r²SCAN gives Ag₅Au (P-62m) an Ag 4d orbital occupancy per atom of 9.9, an occupied Ag 4d band centre relative to EF of -4.71 eV, an Au 5d orbital occupancy per atom of 9.8 and an occupied Au 5d band centre relative to EF of -4.31 eV.

r2SCAN with HSE06 band edges gives interstitial Ti in TiSi2O6 (C2/c) (remark: further charges may be stable) a photoluminescence linewidth at room temperature for recombination of a valence-band hole with the defect in charge state +2 of 0.58 eV.

r2SCAN+U predicts that Co₂Fe₃V(PO₄)₆ (P1) has an atomic volume of 12.0 Å³/atom.

r2SCAN with HSE06 band edges predicts that an Oᵢ center in K₂AgSb₃O₉ (Pn-3) (remark: further charges may be stable) has a number of unpaired electrons in the +1 charge state of 1 and a number of unpaired electrons in the -1 charge state of 1.